compound  space group  theory  result
VRuGa  I4mm  r2SCAN  NN V–Ru separation 2.52 Å; NN V–Ga separation 2.63 Å
C16H13ClN2O3  Cc  r2SCAN+rVV10  NN C–Cl separation 1.73 Å
C12H14Cr2N2O7  P21  r2SCAN+rVV10  NN H–C separation 1.08 Å; NN N–C separation 1.35 Å; NN Cr–O separation 1.60 Å
NaAgZrS3  P21/m  r2SCAN  NN Zr–S separation 2.47 Å; NN Ag–S separation 2.48 Å; NN Na–S separation 2.76 Å
La2CoPdN  P4/mmm  r2SCAN  NN Co–N separation 1.83 Å; NN La–N separation 2.61 Å; NN La–Pd separation 3.18 Å
C₄H₁₂Cl₂FeO₄  P2₁/c  r2SCAN+rVV10  NN H–O separation 0.98 Å; NN H–C separation 1.09 Å; NN C–O separation 1.44 Å; NN Fe–O separation 2.07 Å; NN H–Cl separation 2.13 Å
La₆Co₂In  Immm  r2SCAN  NN La–Co separation 2.47 Å; NN Co–In separation 2.90 Å; NN La–In separation 3.20 Å
Cs₂CdFe(CN)₆  Fm3̄m  r2SCAN  NN C–N separation 1.17 Å; NN Fe–C separation 1.87 Å; NN Cd–N separation 2.31 Å; NN Cs–N separation 3.80 Å